Task: estimate the r2SCAN with HSE06 band edges result for a missing arsenic atom in Mg5BaAs4 (P-3m1, No. 164) (2d site at (1/3, 2/3, 0.39)) (remark: further charges may be stable).
Answer: E(3+/2+) - E_VBM 0.03 eV, E_CBM - E(3+/2+) 1.35 eV, E(2+/+) - E_VBM 0.32 eV, E_CBM - E(2+/+) 1.06 eV, E(+/0) - E_VBM 1.37 eV and E_CBM - E(+/0) 0.02 eV

Q: What does PBE0 give for the complex formed by hafnium-site barium and hafnium-site tin in monoclinic HfO2 (remark: some electrons of Ba_Hf–Sn_Hf(-4) may be the host's own; the host may rearrange around Ba_Hf–Sn_Hf(-4))?
A: The E(2−/4−) - E_VBM is 5.35 eV.